DFT results

Compound & Space group & Functional & Remark & Result \\
\hline
Ta2W3Ge & Cmmm & r2SCAN meta-GGA & - & unit cell volume (12 atoms) 195.7 Å³ \\
InAsS & P2₁/m, No. 11 & SCAN+rVV10 & - & unit cell volume 130.2 Å³; number of atoms in the cell 6 \\
ordered Ge₀.₂₅Si₀.₇₅ & P-4m2, No. 115 & GFN1-xTB (tight binding) & - & volume of the conventional unit cell (4 atoms) 90.20 Å³ \\
Ta₂TiZrSi₂ & P4mm, No. 99 & r2SCAN meta-GGA & - & cell volume (6 atoms) 104.2 Å³ \\
TiY₃O₆ & Cm, No. 8 & MACE-MPA-0 (machine-learned potential) & - & unit cell volume 285.2 Å³; number of formula units Z 2; volume per atom 14.26 Å³ \\
InHg₂CuSe₄ & I-4, No. 82 & HSE06 hybrid DFT & - & cell volume 432.8 Å³; number of atoms in the cell 16 \\
Pa₇LaO₁₉ & R3m, No. 160 & r2SCAN meta-GGA & - & cell volume V (hexagonal axes) 1115 Å³; number of formula units Z 3 \\
NbWTa₂ & F-43m, No. 216 & DFT (PBEsol) & - & unit cell volume 272.0 Å³; number of atoms in the cell 16; volume per atom 17.00 Å³ \\
AlGaInSb₃ & Imm2, No. 44 & DFT (PBE) & - & volume of the unit cell 386.1 Å³; number of formula units Z 2; volume per atom 32.17 Å³ \\
ZnMgSi₂O₆ & R3, No. 146 & DFT (PBE) & - & cell volume (hexagonal axes) 275.9 Å³; number of atoms in the cell 30; volume per atom 9.198 Å³ \\
AlGaNP & Cc, No. 9 & r2SCAN meta-GGA & - & conventional cell volume (16 atoms) 239.5 Å³; volume per atom 14.97 Å³ \\
VInPF6 & P3 & r2SCAN meta-GGA & doubtful: two programs disagree under PBEsol & unit cell volume 188.1 Å³; number of formula units Z 1; volume per atom 20.90 Å³ \\